First-principles data

With HSE06, we obtain for the (101̄0) facet of Ti₃Rh₄Au in #166 (6.3 Å film) (remark: doubtful: it includes the strain energy of another functional's geometry) a surface energy of 2.11 J/m2.